We ran r²SCAN+rVV10 with HSE06 band edges on Pm-3m ScF3(100) on top of Pm-3m SrTiO3(100) and found that its band offset VBM(ScF3) − VBM(SrTiO3) is -3.43 eV and its band offset CBM(ScF3) − CBM(SrTiO3) is 2.02 eV.
When FeLiAs2O7 [C2] is calculated with HSE06, the largest sphere-integrated Fe moment magnitude is 4.05 μ_B. When it is measured, the ordered moment is 4.28 μB (for Fe, incommensurate spiral structure, neutron powder diffraction).